Simulation summary

MnTiF6 (Fm-3m), -1% uniaxial strain along [111]
functional: MS-B86bl
magnetic moment: 0.62 μB per atom

monoclinic Ba3Sc2N4 (C2/c, No. 15)
functional: HSE06
calculated Eg^dir: 2.57 eV
calculated band-gap energy (incl. SOC): 2.48 eV

In2MoSbO8 (Cmmm)
functional: r²SCAN+U
absolute value of the spin moment μS at the Mo site (SOC included): 0.54 μ_B

rhombohedral LaMg2Ni9 (R-3m, No. 166), (10-11) face, top layer a half-occupied layer of La, then Ni
functional: r2SCAN
mean in-plane tensile surface stress: 1.8 N/m

monoclinic SrPd2Sn2 (P21/m, No. 11)
functional: r2SCAN
ρ × λ (worst axis): 32.0 ×10⁻¹⁶ Ω m²

tetragonal Zr5NbRh4 (P4/mmm, No. 123)
functional: r2SCAN
real dielectric function ε1(633 nm): -6.4
imaginary dielectric function ε2(633 nm): 17

orthorhombic KNa2P (Pmmn, No. 59), (010) face, 6.4 Å slab
functional: r²SCAN+D3(BJ)
E_vac − E_CBM: 1.93 eV

orthorhombic BaAg4Se3 (Cmcm, No. 63)
functional: r2SCAN
n-type DOS effective mass: 0.20 m₀
conduction band effective density of states Nc at 300 K: 2.3e+18 cm⁻³
CB1–CB2 separation: 1.02 eV
effective mass (holes): 0.35 m₀
density-of-states mass md* for holes: 0.60 m₀
effective valence band density of states (300 K): 1.2e+19 cm⁻³